Simulation summary

Crystal & Symmetry & Method & Result \\
\hline
hexagonal Sr$_{3}$MnN$_{3}$ (strontium manganese nitride) & P6$_{3}$/m & r²SCAN & interstitial electron count per f.u. 0.11 \\
Tb5Ge3C & P63/mcm & r²SCAN & dω/dP of the highest-frequency phonon 6.0 cm-1/GPa; Gruneisen parameter of the highest phonon mode 0.86; γ$_{min}$ for phonon modes with ω ≥ 50 cm-1 0.4; K$_{0}$ 81 GPa \\